crystal, symmetry, functional, unit-cell volume [Å³], number of formula units Z, volume per atom [Å³]
In2Al4As3Sb3, P3m1, PET-OMAD-S+D3(BJ) (machine-learned potential), 321.0, 1, 26.75